## amorphous Si₀.₃₉₂C₀.₄₈₆N₀.₁₂₂:H (26 at.% H, mass density 1.934 g cm⁻³)
r²SCAN+rVV10 results
remark: a learned potential made the glass
pressure P: -3.1 GPa

## amorphous SiC₁.₂₂₂ (mass density 2.660 g cm⁻³)
r²SCAN+rVV10 results
remark: a learned potential made the glass; the glass is under strong stress
pressure P: -12.5 GPa

## amorphous SiC₁.₉₂₉N₀.₆₄₃ (mass density 2.683 g cm⁻³)
r²SCAN+rVV10 results
remark: a learned potential made the glass; the alloy has partly unmixed
pressure P: -4.0 GPa

## amorphous Si62C38 at 2.555 g/cm³
r²SCAN+rVV10 results
remark: a learned potential made the glass
pressure P: -7.9 GPa

## amorphous SiN₀.₀₅₃ (mass density 2.368 g cm⁻³)
r²SCAN+rVV10 results
remark: a learned potential made the glass
pressure P: 0.8 GPa

## amorphous Si₀.₅N₀.₅:H (40 at.% H, mass density 2.188 g cm⁻³)
r²SCAN+rVV10 results
remark: a learned potential made the glass
pressure P: 2.9 GPa